Calculated properties

TaMnS4 (space group C2/m, No. 12) was studied in r²SCAN+rVV10, where its bandwidth of hyperbolic dispersion equals 0.27 eV and its average imaginary part of the interband relative permittivity (800–2500 nm) equals 8.4. Within DFT-r2SCAN, GaRhGe (space group Ima2, No. 46) is found to have a bandwidth of hyperbolic dispersion of 0.00 eV and an average imaginary part of the interband relative permittivity (800–2500 nm) of 35. ZnPdCa2 (space group P21/m, No. 11) was studied in DFT-r2SCAN, where its bandwidth of hyperbolic dispersion equals 0.00 eV and its average imaginary part of the interband relative permittivity (800–2500 nm) equals 27. Within DFT-r2SCAN, GaNi2Tm6 (space group Immm, No. 71) is found to have a bandwidth of hyperbolic dispersion of 0.00 eV and an average imaginary part of the interband relative permittivity (800–2500 nm) of 39. Within DFT-r2SCAN, Ga7Mg2 (space group P-31m, No. 162) is found to have a bandwidth of hyperbolic dispersion of 0.00 eV and an average imaginary part of the interband relative permittivity (800–2500 nm) of 65. Sr3ScZn4 (space group P4/mmm) was studied in DFT-r2SCAN, where its bandwidth of hyperbolic dispersion equals 0.00 eV and its average imaginary part of the interband relative permittivity (800–2500 nm) equals 39. LaBaS2 (space group P63/mmc, No. 194) was studied in r²SCAN+rVV10, where its bandwidth of hyperbolic dispersion equals 0.00 eV and its average imaginary part of the interband relative permittivity (800–2500 nm) equals 5.5. Within DFT-r2SCAN, Ir5LaSi2 (space group Immm, No. 71) is found to have a bandwidth of hyperbolic dispersion of 0.00 eV and an average imaginary part of the interband relative permittivity (800–2500 nm) of 38. Zn9Cu2La (space group I41/amd, No. 141) was studied in DFT-r2SCAN, where its bandwidth of hyperbolic dispersion equals 0.00 eV and its average imaginary part of the interband relative permittivity (800–2500 nm) equals 50. Within DFT-r2SCAN, Pt5Pd5Ca2 (space group Pmmm, No. 47) is found to have a bandwidth of hyperbolic dispersion of 0.00 eV and an average imaginary part of the interband relative permittivity (800–2500 nm) of 43. MnTa5 (space group P4/mmm, No. 123) was studied in DFT-r2SCAN, where its bandwidth of hyperbolic dispersion equals 0.00 eV and its average imaginary part of the interband relative permittivity (800–2500 nm) equals 32. Within DFT-r2SCAN, Al5Pt2Y (space group Immm, No. 71) is found to have a bandwidth of hyperbolic dispersion of 0.00 eV and an average imaginary part of the interband relative permittivity (800–2500 nm) of 27. Within DFT-r2SCAN, Mg6Pt2Sn (space group Immm) is found to have a bandwidth of hyperbolic dispersion of 0.00 eV and an average imaginary part of the interband relative permittivity (800–2500 nm) of 63. Within DFT-r2SCAN, ordered BaAg2Sn1.5Ge0.5 (space group P-4m2, No. 115) is found to have a bandwidth of hyperbolic dispersion of 0.00 eV and an average imaginary part of the interband relative permittivity (800–2500 nm) of 27. Within DFT-r2SCAN, Pt2ZrCa (space group P4/mmm, No. 123) is found to have a bandwidth of hyperbolic dispersion of 0.00 eV and an average imaginary part of the interband relative permittivity (800–2500 nm) of 30. Within DFT-r2SCAN, InNi2Nd2 (space group P4/mbm, No. 127) is found to have a bandwidth of hyperbolic dispersion of 0.00 eV and an average imaginary part of the interband relative permittivity (800–2500 nm) of 44. Al15YEr4 (space group R-3m, No. 166) was studied in DFT-r2SCAN, where its bandwidth of hyperbolic dispersion equals 0.00 eV and its average imaginary part of the interband relative permittivity (800–2500 nm) equals 42. Within DFT-r2SCAN, Sr3Sn4Bi (space group I4/mcm) is found to have a bandwidth of hyperbolic dispersion of 0.00 eV and an average imaginary part of the interband relative permittivity (800–2500 nm) of 23. Ni3GeS (space group Pmc21) was studied in DFT-r2SCAN, where its bandwidth of hyperbolic dispersion equals 0.00 eV and its average imaginary part of the interband relative permittivity (800–2500 nm) equals 37. Rh4TaMg3 (space group R-3m, No. 166) was studied in DFT-r2SCAN, where its bandwidth of hyperbolic dispersion equals 0.00 eV and its average imaginary part of the interband relative permittivity (800–2500 nm) equals 42. Within DFT-r2SCAN, SnInNi2 (space group Pmmn, No. 59) is found to have a bandwidth of hyperbolic dispersion of 0.00 eV and an average imaginary part of the interband relative permittivity (800–2500 nm) of 23. Within r²SCAN+rVV10, Bi2CuSr (space group I4/mmm, No. 139) is found to have a bandwidth of hyperbolic dispersion of 0.48 eV and an average imaginary part of the interband relative permittivity (800–2500 nm) of 20. Within DFT-r2SCAN, La2Ni3PdGa2 (space group P3m1) is found to have a bandwidth of hyperbolic dispersion of 0.00 eV and an average imaginary part of the interband relative permittivity (800–2500 nm) of 27. CaLa5Al3 (space group P63/mcm) was studied in DFT-r2SCAN, where its bandwidth of hyperbolic dispersion equals 0.00 eV and its average imaginary part of the interband relative permittivity (800–2500 nm) equals 38. Au2PoS (space group Cm) was studied in r²SCAN+rVV10, where its bandwidth of hyperbolic dispersion equals 0.02 eV and its average imaginary part of the interband relative permittivity (800–2500 nm) equals 9.8. Within DFT-r2SCAN, SnSrLiN (space group I4mm, No. 107) is found to have a bandwidth of hyperbolic dispersion of 1.31 eV and an average imaginary part of the interband relative permittivity (800–2500 nm) of 8.5. Ga2Pt2La (space group I4/mmm, No. 139) was studied in DFT-r2SCAN, where its bandwidth of hyperbolic dispersion equals 0.00 eV and its average imaginary part of the interband relative permittivity (800–2500 nm) equals 29. Within DFT-r2SCAN, LaAuAsO (space group P4/nmm) is found to have a bandwidth of hyperbolic dispersion of 0.41 eV and an average imaginary part of the interband relative permittivity (800–2500 nm) of 9.8. ZnRhLa (space group C2/m, No. 12) was studied in DFT-r2SCAN, where its bandwidth of hyperbolic dispersion equals 0.00 eV and its average imaginary part of the interband relative permittivity (800–2500 nm) equals 29. Within DFT-r2SCAN, Ni2IrZn4 (space group I4/mmm) is found to have a bandwidth of hyperbolic dispersion of 0.00 eV and an average imaginary part of the interband relative permittivity (800–2500 nm) of 24. NiZr6Se2 (space group P-62m, No. 189) was studied in DFT-r2SCAN, where its bandwidth of hyperbolic dispersion equals 0.00 eV and its average imaginary part of the interband relative permittivity (800–2500 nm) equals 41. Within DFT-r2SCAN, Sn3InPd4La2 (space group P-4m2, No. 115) is found to have a bandwidth of hyperbolic dispersion of 0.00 eV and an average imaginary part of the interband relative permittivity (800–2500 nm) of 26.